First-principles data

orthorhombic In2 Sr5 Zn1 in Pbam by DFT-r2SCAN -> shear modulus 17.0 GPa, Young's modulus 40.9 GPa, Poisson ratio 0.20, density 4.19 g/cm³, hydrostatic bulk modulus 22.8 GPa, universal anisotropy index 0.09
triclinic C16H17N3O4 in P-1 by r2SCAN+rVV10 shifted to the HSE06 gap -> refractive index at long wavelengths 1.92, electronic permittivity 3.69, refractive index at 589 nm 2.16, birefringence at long wavelengths 0.768, birefringence at 589 nm 1.249, onset of direct absorption at 1 per μm 2.60 eV
orthorhombic Ga1 Lu1 Ni1 in Pnma by DFT-r2SCAN -> interband ε2 (0.5 eV) 91, interband ε2 (0.75 eV) 53, interband ε2 (1 eV) 30, interband ε2 (1.25 eV) 25, interband ε2 (1.5 eV) 22, interband ε2 (2 eV) 18
cubic Ir1 Ti1 V1 W1 in F-43m by DFT-r2SCAN -> electrons per atom (filled shells, Ti 3d) 2.9, band centre from the Fermi level (filled shells, Ti 3d) -2.61 eV, electrons per atom (filled shells, V 3d) 3.8, band centre from the Fermi level (filled shells, V 3d) -2.45 eV, electrons per atom (filled shells, W 5d) 5.2, band centre from the Fermi level (filled shells, W 5d) -2.36 eV